DFT (r2SCAN) run on LaTaP2 (space group R-3m, no. 166) finished: density of states N(E) averaged over approximately EF ± 0.2 eV = 0.358 states/eV per atom, avg. Fermi velocity vF = 4.515 10⁵ m/s, polycrystalline shear modulus in the Voigt-Reuss-Hill approximation = 69.67 GPa, Young's modulus (Voigt–Reuss–Hill average) = 175.9 GPa, stiffness matrix element C11 = 206.5 GPa, stiffness matrix element C12 = 64.04 GPa